Calculated properties

Within vdW-DF-C09, ZrV3Mo2N6 (P3m1) is found to have an electronic DOS in a window of about ±0.4 eV centered on the Fermi energy of 0.518 states/eV per atom.
Within r2SCAN, a neutral Co vacancy in TaCo2Al5 (I4/mmm) (40-atom cell) is found to have an electronic DOS in a window of about ±0.4 eV centered on the Fermi energy of 0.282 states/eV per atom.
A neutral Nb vacancy (site 1 of 2) in Ta2Nb4C3N3 (P-3m1) (48-atom cell) was studied in r²SCAN+SOC, where its electronic DOS in a window of about ±0.4 eV centered on the Fermi energy equals 0.289 states/eV per atom.
Within r2SCAN, tetragonal UPdBi2 (No. 129) is found to have an electronic DOS in a window of about ±0.4 eV centered on the Fermi energy of 0.655 states/eV per atom and a largest local spin magnetic moment μ_spin of 2.597 Bohr magnetons.